First-principles data

r2SCAN+rVV10 shifted to the HSE06 gap gives C14H9MnO7 (No. 2) a refractive index at 589 nm (at 52° from c) of 1.77, a refractive index at 589 nm (at 38° from b) of 1.86 and a refractive index at 589 nm (at 53° from a) of 1.94.

r2SCAN+U+rVV10 shifted to the HSE06 gap predicts that Cl6 K1 Li2 V1 (No. 148) has a refractive index at 589 nm (across c) of 1.72 and a refractive index at 589 nm (along c) of 1.70.